First-principles data

Crystal, Symmetry, Functional, Remark, Result
BiNiO(AsO4), "P-1, no. 2", r²SCAN+U, -, C24 4.2 GPa; C25 3.4 GPa; C26 2.5 GPa; C34 6.3 GPa; C35 -16.6 GPa; C36 13.0 GPa
Ag2CuGeS4, "I-4, no. 82", r²SCAN, -, C11 85.7 GPa; C12 68.4 GPa; C13 60.9 GPa; C33 79.4 GPa; C44 24.2 GPa; C66 30.3 GPa
TiNbO4, "Cm, no. 8", r²SCAN+U, -, C11 347 GPa; C12 123 GPa; C13 157 GPa; C22 447 GPa; C23 123 GPa; C33 357 GPa
AlTe, C2/m, r²SCAN+rVV10, -, C44 11.3 GPa; C55 10.1 GPa; C66 15.5 GPa; C15 4.4 GPa; C25 5.3 GPa; C35 7.9 GPa
CrRu4Al3, I4/mmm, r²SCAN, -, C11 410 GPa; C12 157 GPa; C13 162 GPa; C33 397 GPa; C44 121 GPa; C66 128 GPa
Ca2HfTaAs4, P2/m, r²SCAN, -, C44 70.8 GPa; C55 71.0 GPa; C66 59.0 GPa; C15 -24.5 GPa; C25 24.9 GPa; C35 0.2 GPa
Sr3CaRu2O9, "P2_1/c, no. 14", r²SCAN, -, C11 210 GPa; C12 103 GPa; C13 98.4 GPa; C22 211 GPa; C23 92.4 GPa; C33 237 GPa
Mg4Ag5Bi, P4/mmm, r²SCAN, -, C11 82.2 GPa; C12 64.5 GPa; C13 61.3 GPa; C33 84.2 GPa; C44 28.2 GPa; C66 43.6 GPa
LiTa6O15, Pmc21, r²SCAN, -, C11 521 GPa; C12 37.6 GPa; C13 45.8 GPa; C22 305 GPa; C23 152 GPa; C33 313 GPa
SrCa3Hf4O12, "Pm, no. 6", r²SCAN, -, C44 101 GPa; C55 108 GPa; C66 90.8 GPa; C15 4.7 GPa; C25 0.7 GPa; C35 2.9 GPa
Sr2Ag2Zn3, "C2/m, no. 12", r²SCAN, -, C11 62.4 GPa; C12 26.6 GPa; C13 14.6 GPa; C22 76.8 GPa; C23 32.5 GPa; C33 64.0 GPa
YInTe2, "P2/m, no. 10", r²SCAN+rVV10, -, C11 66.2 GPa; C12 14.8 GPa; C13 20.5 GPa; C22 54.0 GPa; C23 17.7 GPa; C33 46.9 GPa
RbHf2Br9, "P2/c, no. 13", r²SCAN+rVV10, -, C46 0.3 GPa
Co4NiIn5, P4/mmm, r²SCAN, -, C11 170 GPa; C12 84.4 GPa; C13 87.0 GPa; C33 172 GPa; C44 80.5 GPa; C66 78.6 GPa
C14H8N2S2, "P2_1/c, no. 14", r²SCAN+rVV10, -, C44 11.0 GPa; C55 5.4 GPa; C66 13.9 GPa; C15 -0.5 GPa; C25 3.1 GPa; C35 -2.6 GPa
Hf4CN3, "Pm-3m, no. 221", r²SCAN, -, C11 590 GPa; C12 117 GPa; C44 161 GPa
Na3SbO4, "P2/c, no. 13", r²SCAN, -, C11 139 GPa; C12 30.8 GPa; C13 41.4 GPa; C22 153 GPa; C23 46.8 GPa; C33 179 GPa
Y8Si3PTe4, "R-3m, no. 166", r²SCAN+rVV10, -, C11 129 GPa; C12 34.2 GPa; C13 45.5 GPa; C33 117 GPa; C44 57.5 GPa; C14 -17.8 GPa
IrGa2Al, "Cmcm, no. 63", r²SCAN, -, C44 4.3 GPa; C55 86.2 GPa; C66 42.3 GPa
V2CrNi9, "P4/mmm, no. 123", r²SCAN, -, C11 312 GPa; C12 169 GPa; C13 175 GPa; C33 306 GPa; C44 141 GPa; C66 146 GPa
LaIn2Bi, "P4/mmm, no. 123", r²SCAN+rVV10, -, C11 79.3 GPa; C12 47.4 GPa; C13 42.4 GPa; C33 76.0 GPa; C44 32.4 GPa; C66 28.0 GPa
Mn7Al12, "P-1, no. 2", r²SCAN, -, C45 11.8 GPa; C46 -4.0 GPa; C56 -0.4 GPa
YAgW2O8, "C2/m, no. 12", r²SCAN, -, C11 166 GPa; C12 75.8 GPa; C13 87.5 GPa; C22 173 GPa; C23 92.9 GPa; C33 193 GPa
Cs4HfSe4, "I-42m, no. 121", r²SCAN+rVV10, -, C11 27.6 GPa; C12 11.9 GPa; C13 10.3 GPa; C33 40.4 GPa; C44 1.7 GPa; C66 8.7 GPa
Mg3Ir5B2, P4/mbm, r²SCAN, elastically unstable, C11 187 GPa; C12 216 GPa; C13 114 GPa; C33 433 GPa; C44 94.6 GPa; C66 88.0 GPa
Ti2Rh3In2, "R-3m, no. 166", r²SCAN, -, C11 235 GPa; C12 101 GPa; C13 112 GPa; C33 216 GPa; C44 63.6 GPa; C14 10.8 GPa
Mn3PtS8, "R-3m, no. 166", r²SCAN+rVV10, -, C11 139 GPa; C12 33.0 GPa; C13 13.0 GPa; C33 36.0 GPa; C44 7.7 GPa; C14 1.0 GPa
Ca6ZnIn5, Cmmm, r²SCAN, -, C44 39.6 GPa; C55 39.8 GPa; C66 9.0 GPa
La4AsP2S, "Imma, no. 74", r²SCAN+rVV10, -, C11 137 GPa; C12 70.8 GPa; C13 27.0 GPa; C22 138 GPa; C23 27.2 GPa; C33 185 GPa
W2Mo, Fmmm, r²SCAN, -, C11 537 GPa; C12 191 GPa; C13 187 GPa; C22 499 GPa; C23 225 GPa; C33 499 GPa
Rb2ZnI4, P21/m, r²SCAN+rVV10, -, C11 19.1 GPa; C12 5.4 GPa; C13 9.3 GPa; C22 22.3 GPa; C23 6.4 GPa; C33 23.5 GPa
Ba2CdS3, Pnma, r²SCAN+rVV10, -, C11 72.7 GPa; C12 35.3 GPa; C13 31.6 GPa; C22 87.8 GPa; C23 28.1 GPa; C33 76.9 GPa